Computed values

At the r2SCAN+rVV10 level, C6H7BrClN (No. 2) shows a splitting of the top two valence bands of 0.07 eV.

At the DFT-r2SCAN level, UPu2N4 (Pbam) shows a total DOS at the Fermi energy calculated with SOC of 0.93 per eV per atom.

At the r2SCAN+rVV10 level, orthorhombic ScGe (010) grown on cubic GaAs (110) (remark: this method failed a lab check: work of separation) shows a W_sep of 1.41 J m-2.

At the DFT-HSE06 level, Sr2InAlO5 (No. 36) shows a calculated lowest direct bandgap of 4.43 eV and a calculated band gap in the presence of spin-orbit coupling of 4.43 eV.

According to DFT-r2SCAN, Sc2MnIn (P4/mmm) has a 5p orbital population per In atom (occupied states) of 2.6 and a band center ε_5p − EF of occupied In states of -2.38 eV.

According to HSE06+BSE, Mg2RuH6 (No. 225) (+2% uniaxial deformation along [111], cell otherwise fixed) has a n at 589 nm including e–h interaction of 2.404.

At the DFT-r2SCAN level, HfTiMnFe (No. 216) shows a net magnetic moment μ of 0.72 μB per atom.

According to DFT-HSE06, Pb3ZnSn2S6 (No. 12) (in the unit cell of Pb3CdSn2S6) has a calculated band-gap energy of 0.93 eV.